Computed values

With DFT-r2SCAN, we obtain for ScInSe2 (R-3m, No. 166) a density ρ of 5.17 g/cm3 and a cohesive energy per atom of 4.23 eV atom⁻¹.
With DFT-r2SCAN, we obtain for CaY2PN4F (I4/mcm, No. 140) a density ρ of 4.94 g/cm3 and a cohesive energy per atom of 5.71 eV atom⁻¹.
Calculations on non-crystalline Si0.65Ta0.35O1.83N0.23 with a learned potential yield a density ρ of 4.081 g/cm3, a number density (ρ_N) of 65.958 atoms/nm³ and an average cation coordination of 4.381.
Calculations on Y4Bi3Te (I4/mmm, No. 139) with DFT-r2SCAN yield a density ρ of 7.43 g/cm3, an energy relative to competing phases of -2 meV per atom, a cohesive energy per atom of 4.46 eV atom⁻¹ and a DOS(E_F) of 0.26 per eV per atom.
Calculations on Ta2P (Pnma, No. 62) with DFT-PBEsol yield a density ρ of 14.02 g/cm3, an average nearest-neighbor distance ⟨d_NN⟩ of 2.512 Å, a lattice parameter along the a axis of 6.667 Å, a lattice parameter b of 3.384 Å, a length of lattice vector c of 8.247 Å and an average distance from the Ta site to its first coordination shell of 2.900 Å.
Calculations on Cs2MnI4 (P2_1/m, No. 11) with r²SCAN+U+rVV10 yield a density ρ of 4.23 g/cm3 and an energy relative to competing phases of 5 meV per atom.
Calculations on ScPo (P6_3/mmc, No. 194) with DFT-r2SCAN yield a density ρ of 7.47 g/cm3, an energy relative to competing phases of 15 meV per atom, a cohesive energy per atom of 4.07 eV atom⁻¹ and a DOS(E_F) of 0.69 per eV per atom.
Calculations on Ge3SnTe4 (I-42m, No. 121) with DFT-PBEsol yield a density ρ of 6.090 g/cm3, an average nearest-neighbor distance ⟨d_NN⟩ of 2.845 Å, a lattice parameter along the a axis of 7.628 Å, a length of lattice vector c of 7.939 Å and a ⟨d⟩ from the Ge site to its 4 NNs of 2.811 Å.